DFT results

* V2SiO4 [Fd-3m]: r2SCAN unit cell volume (Z = 8) 552.7 Å³
* Zr3NiIrPdAl3 [P-6]: LDA unit cell volume (Z = 1) 146.3 Å³
* InFePBr [P4mm]: rev-vdW-DF2 unit cell volume (Z = 1) 87.35 Å³, volume per atom 21.84 Å³
* Fe2Ga2Ge (iron gallium germanide) [C2/m]: PBEsol (remark: not the ground state) unit cell volume 137.2 Å³, number of atoms in the cell 10
* CuPt-ordered Ga2AsSb [R3m]: PET-MAD-S 1.6 (machine-learned potential) unit cell volume (hexagonal axes, 12 atoms) 310.1 Å³, volume per atom 25.84 Å³
* Ag2As2SnS6 [P-3]: rev-vdW-DF2 (remark: doubtful: it relaxed to a cell whose proportions differ from the given one's by over 8%) unit cell volume 241.7 Å³, number of atoms in the cell 11
* NiCuTe (nickel copper telluride) [P4/nmm]: MACE-MPA-0 (machine-learned potential) unit cell volume 97.48 Å³, number of formula units Z 2
* Sc2YN3 (scandium yttrium nitride) [Immm]: PBEsol unit cell volume 146.7 Å³, number of atoms in the cell 12
* W3NbS7Se [P3m1]: PBE+D3(BJ) unit cell volume 215.0 Å³, number of formula units Z 1
* TiZr2Se3Te2S [Cm]: rev-vdW-DF2 unit cell volume 462.5 Å³, number of atoms in the cell 18
* ZnAl4Sb4S [R3m]: r2SCAN+D3(BJ)-ATM unit cell volume (hexagonal axes, 30 atoms) 820.0 Å³
* NiAuBi3 intermetallic [P21/m]: GAM unit cell volume (Z = 2) 278.9 Å³, volume per atom 27.89 Å³